Computed values

DFT-r2SCAN predicts that RuRhPt (I4mm) has a conventional cell volume (Z = 2) of 84.96 Å³.
MACE-MPA-0 (machine-learned potential) gives monoclinic Co₆NiAgCu₄ (Cm, monoclinic) a conventional cell volume of 286.0 Å³, a number of formula units Z of 2 and a volume per atom of 11.92 Å³.
DFT-r2SCAN predicts that monoclinic Bi₇AlV₂₄O₇₂ (C2, monoclinic) has a conventional cell volume of 3070 Å³, a number of formula units Z of 2 and a volume per atom of 14.76 Å³.
DFT-r2SCAN gives monoclinic TlCu₃S₂ (C2/m, monoclinic) a conventional cell volume (24 atoms) of 431.8 Å³.
PET-MAD-S 1.6+D3(BJ) (machine-learned potential) predicts that monoclinic Ba₆S₅ (C2/m, monoclinic) has a conventional cell volume (Z = 2) of 771.0 Å³ and a volume per atom of 35.05 Å³.
DFT-HSE06 predicts that monoclinic barium bismuthate (C2/m, monoclinic) has a conventional cell volume of 328.6 Å³ and a number of formula units Z of 4.
SevenNet-l3i5 (machine-learned potential) gives AgScZr2 (Pmm2) a conventional cell volume of 86.19 Å³ and a number of atoms in the cell of 4.
PET-OMat-S (machine-learned potential) gives Rh3AgGa2 (P4/mmm) a conventional cell volume (Z = 1) of 88.08 Å³.
DFT-PBEsol gives In2AlGaO6 (R3) a conventional cell volume (hexagonal axes) of 319.4 Å³, a number of formula units Z of 3 and a volume per atom of 10.65 Å³.
DFT-r2SCAN predicts that HfMnO4 (P21/c) has a conventional cell volume of 129.2 Å³ and a number of atoms in the cell of 12.
DFT-r2SCAN gives Ca2MgPN (Ima2) a conventional cell volume (Z = 4) of 371.8 Å³ and a volume per atom of 18.59 Å³.
DFT-r2SCAN gives monoclinic PbCdSn₂Te₄ (C2/m, monoclinic) a conventional cell volume (Z = 2) of 511.3 Å³.
DFT-PBEsol gives Co4HfZrNi4 (Cmmm) a conventional cell volume of 257.9 Å³ and a number of formula units Z of 2.
DFT-HSE06 predicts that tetragonal Ti₂Au₂CuZnAl₂ (P-4m2, tetragonal) has a conventional cell volume of 123.8 Å³ and a number of atoms in the cell of 8.
DFT-PBEsol gives Sr6AsP2At3 (C2/m) a conventional cell volume of 841.0 Å³ and a number of formula units Z of 2.
r²SCAN+rVV10 predicts that Ca2ScAsS2 (I4/mmm) has a conventional cell volume (12 atoms) of 262.3 Å³.
DFT-PBEsol gives tetragonal PdRh₃Ni₄As₂P₂ (I4mm, tetragonal) a conventional cell volume (24 atoms) of 299.3 Å³.
r²SCAN+rVV10 predicts that cubic K₂CaRuH₆ (Fm-3m, cubic) has a conventional cell volume (40 atoms) of 505.6 Å³.
DFT-r2SCAN predicts that tetragonal PbSn₂O₄ (P4₂/mbc, tetragonal) has a conventional cell volume (28 atoms) of 502.0 Å³ and a volume per atom of 17.93 Å³.
DFT-r2SCAN gives Tl6GeO4(AsO4) (P3) a conventional cell volume of 331.5 Å³ and a number of atoms in the cell of 16.
PET-OMat-S (machine-learned potential) predicts that antiperovskite Mn₃PdN (remark: not the ground state) has a conventional cell volume (Z = 1) of 60.99 Å³.
PBE+D3(BJ) predicts that rhombohedral Bi₂InSbTe₆ (R3m, rhombohedral) has a conventional cell volume (hexagonal axes, 30 atoms) of 964.7 Å³ and a volume per atom of 32.16 Å³.
DFT-r2SCAN gives CoS2 (Pa-3) a conventional cell volume of 169.0 Å³ and a number of atoms in the cell of 12.
PET-OMat-S (machine-learned potential) gives monoclinic Sc₃MoN₄ (P2/c, monoclinic) a conventional cell volume (16 atoms) of 175.1 Å³ and a volume per atom of 10.94 Å³.
SevenNet-0 (machine-learned potential) predicts that monoclinic La₃Au₂Si₄ (C2/m, monoclinic) has a conventional cell volume of 409.9 Å³, a number of formula units Z of 2 and a volume per atom of 22.77 Å³.
MACE-MPA-0 (machine-learned potential) gives rhombohedral Al₇P₅As₂ (R3m, rhombohedral) a conventional cell volume (hexagonal axes) of 899.2 Å³ and a number of formula units Z of 3.
DFT-r2SCAN predicts that MnFeB2 (Amm2) has a conventional cell volume of 66.40 Å³, a number of atoms in the cell of 8 and a volume per atom of 8.300 Å³.
vdW-DF3-opt1 predicts that Si5C2Ge2Sn (R3m) has a conventional cell volume (hexagonal axes) of 524.0 Å³ and a number of formula units Z of 3.
r²SCAN+D3(BJ)-ATM predicts that trigonal CsIrSe₂ (P-3m1, trigonal) has a conventional cell volume of 102.1 Å³ and a number of atoms in the cell of 4.
rVV10 gives trigonal cesium antimony bromide (P-3m1, trigonal) a conventional cell volume of 521.1 Å³ and a number of atoms in the cell of 14.
r²SCAN+U gives cobalt aluminate spinel a conventional cell volume of 533.1 Å³ and a number of atoms in the cell of 56.
DFT-r2SCAN predicts that Th5Sc2Ir3 (P4/mbm) has a conventional cell volume of 532.2 Å³ and a number of atoms in the cell of 20.